First-principles data

ordered Hg0.5Cd0.5S (space group P3m1) by HSE06 with spin–orbit coupling → 900 K conductivity-to-relaxation-time ratio (undoped) 0.0046 ×10¹⁸ per Ω m s
MgP2 (space group Cmce) by HSE06 with spin–orbit coupling → intrinsic a-axis conductivity per unit relaxation time (σa/τ) at T = 900 K 0.0012 ×10¹⁸ per Ω m s, conductivity-to-relaxation-time ratio (undoped, b direction, 900 K) 0.0017 ×10¹⁸ per Ω m s, intrinsic electrical conductivity in the c direction divided by the relaxation time at 900 K 0.00096 ×10¹⁸ per Ω m s
copper silver sulfide (space group Cmcm) by HSE06 with spin–orbit coupling → 600 K conductivity-to-relaxation-time ratio (undoped) 0.00022 ×10¹⁸ per Ω m s, 900 K conductivity-to-relaxation-time ratio (undoped) 0.013 ×10¹⁸ per Ω m s
Rb2SnAs2 (space group Ibam) by r2SCAN with spin–orbit coupling (remark: The undoped crystal's own electrons and holes change the coefficient by 10 μV/K or more up to 10¹⁸ per cm³ at 900 K, and the second set's often at heavier doping and lower temperature too. Those values hang on the gap, and on giving electrons and holes the same relaxation time. r2SCAN usually makes a gap too narrow) → 600 K conductivity-to-relaxation-time ratio (undoped) 2e-05 ×10¹⁸ per Ω m s, 900 K conductivity-to-relaxation-time ratio (undoped) 0.0028 ×10¹⁸ per Ω m s
Ba2ZnBiP (space group P2_1/m) by HSE06 with spin–orbit coupling → 600 K conductivity-to-relaxation-time ratio (undoped) 0.015 ×10¹⁸ per Ω m s, 900 K conductivity-to-relaxation-time ratio (undoped) 0.21 ×10¹⁸ per Ω m s
β-moly disilicide (space group P6_222) by r2SCAN with spin–orbit coupling (remark: The undoped crystal's own electrons and holes change the coefficient by 10 μV/K or more up to 10¹⁹ per cm³ at 300 K, up to 10²⁰ at 600 K and up to 10²⁰ at 900 K, and the second set's often at heavier doping and lower temperature too. Those values hang on the gap, and on giving electrons and holes the same relaxation time. HSE06 gives these bands a gap of 0.54 eV) → 300 K conductivity-to-relaxation-time ratio (undoped) 0.14 ×10¹⁸ per Ω m s, 600 K conductivity-to-relaxation-time ratio (undoped) 1.6 ×10¹⁸ per Ω m s, 900 K conductivity-to-relaxation-time ratio (undoped) 4.6 ×10¹⁸ per Ω m s
K2PtC2 (space group P-3m1) by r2SCAN with spin–orbit coupling (remark: The undoped crystal's own electrons and holes change the coefficient by 10 μV/K or more up to 10¹⁸ per cm³ at 600 K and up to 10¹⁹ at 900 K, and the second set's often at heavier doping and lower temperature too. Those values hang on the gap, and on giving electrons and holes the same relaxation time. r2SCAN usually makes a gap too narrow. HSE06 gives these bands a gap of 1.32 eV) → intrinsic a-axis conductivity per unit relaxation time (σa/τ) at T = 600 K 0.0032 ×10¹⁸ per Ω m s, intrinsic a-axis conductivity per unit relaxation time (σa/τ) at T = 900 K 0.061 ×10¹⁸ per Ω m s, intrinsic electrical conductivity in the c direction divided by the relaxation time at 600 K 0.038 ×10¹⁸ per Ω m s, intrinsic electrical conductivity in the c direction divided by the relaxation time at 900 K 0.76 ×10¹⁸ per Ω m s
ZrSn2Se4 (space group Pbam) by HSE06 with spin–orbit coupling → intrinsic a-axis conductivity per unit relaxation time (σa/τ) at T = 600 K 0.00063 ×10¹⁸ per Ω m s, intrinsic a-axis conductivity per unit relaxation time (σa/τ) at T = 900 K 0.022 ×10¹⁸ per Ω m s, conductivity-to-relaxation-time ratio (undoped, b direction, 600 K) 0.00022 ×10¹⁸ per Ω m s, conductivity-to-relaxation-time ratio (undoped, b direction, 900 K) 0.0085 ×10¹⁸ per Ω m s, intrinsic electrical conductivity in the c direction divided by the relaxation time at 600 K 0.0014 ×10¹⁸ per Ω m s, intrinsic electrical conductivity in the c direction divided by the relaxation time at 900 K 0.060 ×10¹⁸ per Ω m s